Computed values

r2SCAN meta-GGA predicts that Cu3La2Ba10O6N6 [#12] has a cell volume V of 1114 Å³, a number of atoms in the cell of 54 and a volume per atom of 20.63 Å³.
DFT (PBE) predicts that Hf3ZrSi4 [#25] has a cell volume V of 143.1 Å³ and a number of atoms in the cell of 8.